- orthorhombic Pt₂InGe [#57]: r²SCAN small-sphere absorption in water over the 400–700 nm range 17 μm²/μm³, small-sphere absorption in water over the 700–1350 nm range 6.7 μm²/μm³
- rhombohedral CuScTe₂ [#160]: r2SCAN+rVV10 shortest Cu–Te distance 2.54 Å, shortest Cu–Sc distance 2.79 Å
- TbNiGa4 [Cmcm]: r²SCAN electronic DOS at the Fermi energy 0.30 per eV per atom
- orthorhombic ordered Ga₀.₂Sc₀.₈N [#44]: PET-OMat-S+D3(BJ) (machine-learned potential) volume 14 Å³ per atom
- monoclinic Y₆Se₅ [#12]: r2SCAN+rVV10 volume 25 Å³ per atom
- tetragonal ordered Mg₀.₄Cd₀.₆Se [#119], native Cd interstitial: HSE (remark: further charges may be stable) trap level E_t − E_v (+1/+2) 2.12 eV, trap depth E_c − E_t (+1/+2) 0.13 eV, trap level E_t − E_v (0/+1) 2.22 eV, trap depth E_c − E_t (0/+1) 0.03 eV
- NaAg3Cl6 [Cmmm]: r2SCAN+rVV10 CIELAB lightness 45, CIELAB red-green coordinate a* -6, CIELAB b* 7, colour coordinate C* (CIELAB) 9
- triclinic InPuSn₂Cl₈ [#2]: r2SCAN+rVV10 convex hull distance ΔE_hull 79 meV atom⁻¹, cohesive energy E_c 3.53 eV atom⁻¹, density ρ 4.03 g/cm³, heat of formation with spin-orbit effects included -1.534 eV atom⁻¹
- CuCdAlTe3 [Cm], at 300 K: r2SCAN+rVV10 single-grain lattice thermal conductivity κ_l (a axis, 100 nm grain) 2.1 W/mK, lattice thermal conductivity along the b axis within a single 100 nm grain 3.5 W/mK, c-axis lattice thermal conductivity of a single 100 nm grain 2.1 W/mK
- CsLuP2Se7 [C2]: r2SCAN+rVV10 shifted to the HSE06 gap calculated excess of the optical onset over the energy gap 0.32 eV, lowest photon energy with direct absorption coefficient α_dir ≥ 10 μm⁻¹ 2.87 eV, direct optical absorption coefficient α at λ = 589 nm 0.00 per μm, ideal solar cell efficiency η (thickness L = 0.5 μm, direct absorption) 11.7 %
- tetragonal Ba₄RhO₆ [#139]: HSE calculated VBM–CBM gap 0.0 eV
- hexagonal La₂CuGa₃ [#187]: r²SCAN bare intraband plasma frequency ħω_p 3.22 eV, minimum unscreened plasma energy over polarizations 2.54 eV, lowest plasmon frequency 12.69 eV, negative of the ratio of the real to the imaginary part of the permittivity at 633 nm 0.15, absorptance averaged over the solar spectrum in the opaque limit 46 %, luminous transmittance of a 10 nm thick film 33 %
- orthorhombic BaThBr₆ [#51]: HSE clamped-ion dielectric permittivity ε(∞) 4.01, refractive index 2.00, optical anisotropy Δn 0.120, R (below E_g) 0.112, electronic polarisability 29.7 Å³ per formula unit
- tetragonal Nb₄Co₅Bi₅ [#82]: r²SCAN average phonon frequency of the Nb atoms 183 cm^-1, average phonon frequency of the Co atoms 224 cm^-1, average phonon frequency of the Bi atoms 113 cm^-1
- rhombohedral AlN [#160], C at the N position (site 2 of 5), 1-in-35 replacement: RS-DDH calculated largest spacing between adjacent energy levels near the Fermi level 2.945 eV, calculated gap between the highest occupied and lowest unoccupied levels 2.247 eV, net spin magnetic moment per cell 1 Bohr magnetons, largest local spin magnetic moment μ_spin 0.436 Bohr magnetons; vs measured: undoped AlN (hexagonal, P63mc): band gap 6.28 eV (0 K)
- monoclinic C₂H₁₀N₂O₁₂S₄Zn₃ [#15]: r2SCAN+rVV10 compression modulus 28 GPa